First-principles data

crystal & space group & case & functional & γ$_{el}$ [mJ/(mol K²)] \\
\hline
Hf$_{2}$FeCo & #123 & - & PBEsol+DMFT & 13.736 \\
TiNiIn & #194 & - & PBEsol+DMFT & 7.302 \\
Ti$_{8}$CoZn$_{3}$ & #123 & - & PBEsol+DMFT & 32.41 \\
Ru$_{3}$Ga & #225 & cell parameters taken from Fe$_{3}$Ga & PBEsol+DMFT & 17.900 \\